Within HSE, In₂HgS₄ [#82] is found to have a volume of the conventional unit cell (Z = 2) of 371.3 Å³. Within r²SCAN, HfGe₂Si₃N₈ [#9] is found to have a unit-cell volume (Z = 4) of 676.1 Å³. PbMgO₂ [#99] was studied in rVV10, where its volume of the conventional unit cell equals 217.6 Å³, its number of atoms in the cell equals 12 and its volume per atom equals 18.14 Å³. Ge₂Si₇C [#160] was studied in GGA-PBEsol, where its unit cell volume (hexagonal axes, 30 atoms) equals 560.6 Å³. Ga₂AgAu₂Ni₃ [#38] was studied in PET-OMat-S (machine-learned potential), where its conventional cell volume (16 atoms) equals 233.0 Å³. Within r²SCAN, FeHfGe [#139] is found to have a cell volume of 191.8 Å³ and a number of atoms in the cell of 12. α-GaAgO₂ [#166] was studied in PET-OMAD-S+D3(BJ) (machine-learned potential), where its unit-cell volume (hexagonal axes) equals 140.0 Å³ and its number of atoms in the cell equals 12. Within r²SCAN, La₂SiO₄ [#166] is found to have a unit cell volume (hexagonal axes, Z = 6) of 656.0 Å³. W₃GeSi₅ [#8] was studied in r²SCAN, where its unit-cell volume equals 246.5 Å³ and its number of formula units Z equals 2. Within PET-OMAD-S (machine-learned potential), TaP [#43] is found to have a unit-cell volume of 247.2 Å³ and a number of formula units Z of 8. In₇PdBa₂ [#115] was studied in PET-OMAD-S (machine-learned potential), where its unit cell volume equals 277.5 Å³ and its number of atoms in the cell equals 10. Within AM05, TiSiO4 [F-43m] is found to have a cell volume (24 atoms) of 497.0 Å³ and a volume per atom of 20.71 Å³. Within GGA-PBE, WTaCN [#25] is found to have a unit-cell volume of 43.14 Å³ and a number of atoms in the cell of 4. Within r2SCAN+rVV10, Al₃LaTe₆ [#2] is found to have a conventional cell volume of 2651 Å³ and a number of atoms in the cell of 80. Within LDA, CuPt-ordered InGaSb2 [R3m] is found to have a unit cell volume (hexagonal axes) of 369.2 Å³ and a number of formula units Z of 3. ZrRhMnO₅ [#14] was studied in r2SCAN+U, where its unit cell volume (Z = 8) equals 688.0 Å³ and its volume per atom equals 10.75 Å³. GaTaY [#129] was studied in r2SCAN+rVV10, where its volume of the unit cell equals 129.3 Å³, its number of atoms in the cell equals 6 and its volume per atom equals 21.55 Å³. CuGa3As2Te2 [P-4m2] was studied in r²SCAN, where its unit cell volume (Z = 1) equals 199.8 Å³. Within GGA-PBEsol, orthorhombic tridymite (SiO2) [C2221] is found to have a unit cell volume of 365.9 Å³, a number of formula units Z of 8 and a volume per atom of 15.25 Å³. Rh₄YCaGe₄ [#123] was studied in r²SCAN, where its unit cell volume (Z = 1) equals 176.3 Å³. Within GGA-PBEsol, La₂Te₂HF [#187] is found to have a unit cell volume (6 atoms) of 135.9 Å³. Within HSE, OsBaF₆ [#166] is found to have a cell volume V (hexagonal axes) of 362.5 Å³ and a number of formula units Z of 3. Within SevenNet-l3i5 (machine-learned potential), Li6Cu2In [Immm] is found to have a unit cell volume (Z = 2) of 274.0 Å³. CuNiSi₄ [#123] was studied in GGA-PBEsol, where its cell volume V (Z = 1) equals 83.16 Å³ and its volume per atom equals 13.86 Å³. Within r2SCAN+rVV10, AlY₃C₃ [#176] is found to have a unit cell volume of 237.9 Å³, a number of formula units Z of 2 and a volume per atom of 16.99 Å³. Within r²SCAN, Ga₄InP₄As [#8] is found to have a volume of the conventional unit cell of 434.9 Å³ and a number of atoms in the cell of 20. Within r²SCAN, WRh2Zn2 [Cmmm] is found to have a unit cell volume of 146.3 Å³ and a number of atoms in the cell of 10. NbTiBa₂O₆ [#123] was studied in SevenNet-0 (machine-learned potential), where its unit cell volume (Z = 1) equals 137.9 Å³ and its volume per atom equals 13.79 Å³. Within GGA-PBEsol, TaVW2 [P4/mmm] is found to have a cell volume of 61.68 Å³ and a number of formula units Z of 1. Within rev-vdW-DF2, BiSbTe₃ [#166] is found to have a unit-cell volume (hexagonal axes) of 1014 Å³ and a number of atoms in the cell of 30. delafossite LuAgO2 [R-3m] was studied in HSE, where its volume of the unit cell (hexagonal axes, Z = 3) equals 189.8 Å³ and its volume per atom equals 15.82 Å³. AlMn₆Ge [#123] was studied in PET-OMat-S (machine-learned potential) (remark: not the ground state; doubtful: it relaxed to a cell whose proportions differ from the given one's by over 8%), where its cell volume equals 97.40 Å³, its number of atoms in the cell equals 8 and its volume per atom equals 12.17 Å³.